Simulation summary

* Pb2PdCl6 in P21/c, free carriers (electrons): HSE06 with spin–orbit coupling (remark: The electrons are so heavy that they may hop rather than move in bands, which the calculation assumes) Seebeck coefficient at 300 K and a carrier concentration of 1e+18 cm⁻³ -725 μV K⁻¹, Seebeck coefficient at 300 K and a carrier concentration of 1e+19 cm⁻³ -526 μV K⁻¹, Seebeck coefficient at 300 K and a carrier concentration of 1e+20 cm⁻³ -329 μV K⁻¹, Seebeck coefficient at 300 K and a carrier concentration of 1e+21 cm⁻³ -136 μV K⁻¹
* Bi2Ge2Se5 in P-3m1, free carriers (electrons): r2SCAN with spin–orbit coupling (remark: The undoped crystal's own electrons and holes change the coefficient by 10 μV/K or more up to 10¹⁹ per cm³ at 600 K and up to 10²⁰ at 900 K, and the second set's often at heavier doping and lower temperature too. Those values, of which some even have their sign reversed, hang on the gap, and on giving electrons and holes the same relaxation time. r2SCAN usually makes a gap too narrow. HSE06 gives these bands a gap of 0.39 eV) Seebeck coefficient at 300 K and a carrier concentration of 1e+18 cm⁻³ -302 μV K⁻¹, Seebeck coefficient at 300 K and a carrier concentration of 1e+19 cm⁻³ -146 μV K⁻¹, Seebeck coefficient at 300 K and a carrier concentration of 1e+20 cm⁻³ -72 μV K⁻¹
* CsLuCdTe3 in Cmcm, (010)-oriented surface: r2SCAN+rVV10 (remark: may be polar) γ_surf 0.63 J m⁻²
* TiTa4S8 in P63/mmc: r²SCAN average Ti Bader charge 1.69 e, average Ta Bader charge 1.66 e, average S Bader charge -1.04 e
* KLaTe2 in R-3m: Boltzmann equation in r2SCAN+rVV10 proportion of κ_L due to wave-like phonon tunnelling at 300 K (Boltzmann equation, r2SCAN) 2.18 %, lattice thermal conductivity anisotropy ratio κ_max/κ_min at 300 K (BTE, r2SCAN) 2.05, lattice thermal conductivity along the least conductive direction at 300 K (BTE, r2SCAN) 1.75 W/mK, average frequency-normalised phonon linewidth at 300 K (Boltzmann transport, r2SCAN) 1.37 %, Tr(κ_L)/3 at 300 K from DFT (r2SCAN) and the Boltzmann transport equation 2.97 W/mK
* Li2CaSe2 in P-3m1: r²SCAN effective mass of electrons 0.64 m_0
* RaSr3Br8 in I4/mmm: r2SCAN+rVV10 hole effective mass m_h* in the (001) plane 1.1 m_0, effective hole mass along the crystallographic c axis 0.86 m_0
* Sc2Sb in P4/nmm: r²SCAN average Sc Bader charge 1.07 e, average Sb Bader charge -2.14 e
* Bi2W3O12 in P21/c, gap: HSE06, wavelength: 589, thickness: 500: r2SCAN with independent particles and HSE06's gap variation of the optical absorption onset with polarisation 0.12 eV, abs. coeff. (589 nm) 0.00 per μm, photovoltaic efficiency limit for an absorber thickness of 500 nm 0.0 %, IPA optical dielectric constant 4.72, Abbe number (ν_d) 24.5
* BaY2O4 (barium yttrium oxide) in Pmmn: HSE calculated bandgap 5.06 eV
* Ca2Pt4ZnSn3 in P-4m2: r²SCAN average QTAIM atomic volume of Ca 14.5 Å^3, average QTAIM atomic volume of Pt 26.7 Å^3, average QTAIM atomic volume of Zn 14.8 Å^3, average QTAIM atomic volume of Sn 20.7 Å^3
* NaAg2NiCl6 in P1: r2SCAN+U number of 4d electrons per silver atom in filled states 9.7, VBM-referenced center of mass of the occupied Ag 4d partial DOS -2.70 eV, number of 3d electrons per nickel atom in filled states 8.3, VBM-referenced center of mass of the occupied Ni 3d partial DOS -3.94 eV, number of 3p electrons per chlorine atom in filled states 5.6, VBM-referenced center of mass of the occupied Cl 3p partial DOS -2.75 eV